r²SCAN run on NiAuAl2 (P3m1) finished: basal-plane ρλ = 10.39 10⁻¹⁶ Ω m², out-of-plane (c-axis) ρλ product = 9.385 10⁻¹⁶ Ω m²
r²SCAN run on hexagonal zirconium arsenide ZrAs (P6_3/mmc), starting from the NiAs-type structure finished: basal-plane ρλ = 22.66 10⁻¹⁶ Ω m², out-of-plane (c-axis) ρλ product = 10.76 10⁻¹⁶ Ω m², relative total energy (P63/mmc phase taken as zero) = 63.03 meV per atom
GGA-PBEsol run on SrSi2 (R-3m) finished: basal-plane ρλ = 31.95 10⁻¹⁶ Ω m², out-of-plane (c-axis) ρλ product = 59.57 10⁻¹⁶ Ω m², relative total energy (I41/amd phase taken as zero) = 35.62 meV per atom, isotropic Poisson ratio (VRH) = 0.241, isotropic aggregate VP = 5.749 km/s, S-wave velocity of the polycrystalline material = 3.357 km/s
GGA-PBEsol run on tetragonal AgCuAl2 intermetallic (I4/mmm), at the lattice parameters of AgCuZn2 finished: basal-plane ρλ = 8.184 10⁻¹⁶ Ω m², out-of-plane (c-axis) ρλ product = 7.815 10⁻¹⁶ Ω m²
GGA-PBEsol run on ZrTaC (R3m), on the lattice of TiTaC finished: basal-plane ρλ = 10.52 10⁻¹⁶ Ω m², out-of-plane (c-axis) ρλ product = 8.259 10⁻¹⁶ Ω m²
GGA-PBEsol run on tetragonal TiW intermetallic (P4/nmm) finished: basal-plane ρλ = 5.103 10⁻¹⁶ Ω m², out-of-plane (c-axis) ρλ product = 8.367 10⁻¹⁶ Ω m²
r²SCAN run on rock-salt HfN (Fm-3m), +2% (111) biaxial strain finished: basal-plane ρλ = 6.832 10⁻¹⁶ Ω m², out-of-plane (c-axis) ρλ product = 7.007 10⁻¹⁶ Ω m², E_strained − E_unstrained = 13.81 meV per atom, mean in-plane normal stress in the tension-positive convention = 9.353 GPa
optPBE-vdW run on tetragonal TiPdPtAu intermetallic (I-4m2) finished: basal-plane ρλ = 18.51 10⁻¹⁶ Ω m², out-of-plane (c-axis) ρλ product = 11.43 10⁻¹⁶ Ω m²
GGA-PBEsol run on tetragonal zirconium ruthenium nickel silicide ZrRuNiSi2 (I-4m2) finished: basal-plane ρλ = 15.42 10⁻¹⁶ Ω m², out-of-plane (c-axis) ρλ product = 8.748 10⁻¹⁶ Ω m², isotropic Poisson ratio (VRH) = 0.284, isotropic aggregate VP = 6.798 km/s, S-wave velocity of the polycrystalline material = 3.732 km/s, Debye temperature from elastic constants = 510.6 K